Computed values

LaScO3 in R-3c by MS2 -> unit-cell volume (hexagonal axes) 399.7 Å³, number of atoms in the cell 30
Pd4Cd3Al in P4/mmm by r2SCAN -> unit cell volume (Z = 1) 130.3 Å³, volume per atom 16.29 Å³